First-principles data

1. tetragonal KYNb2O6 (I-42m, No. 121): PBEsol unit cell volume 245.9 Å³, number of formula units Z 2
2. monoclinic Sc6N2S (C2/m, No. 12): r2SCAN unit-cell volume (18 atoms) 317.9 Å³
3. Ti2AlC MAX phase (P63/mmc, No. 194): HSEsol unit cell volume 107.8 Å³, number of formula units Z 2
4. ZrInSn (Cmcm): r2SCAN unit-cell volume (Z = 4) 272.9 Å³, volume per atom 22.75 Å³
5. orthorhombic mercury(II) oxide (Ibca, No. 73): r2SCAN+D4 cell volume V 548.5 Å³, number of atoms in the cell 32
6. rhombohedral TiWCN (R3m, No. 160): PBEsol cell volume V (hexagonal axes) 118.6 Å³, number of atoms in the cell 12, volume per atom 9.885 Å³
7. monoclinic monocalcium aluminate (P21, No. 4): r2SCAN conventional cell volume (28 atoms) 357.3 Å³
8. tetragonal Fe7Co (I4/mmm, No. 139): r2SCAN cell volume V (Z = 2) 185.5 Å³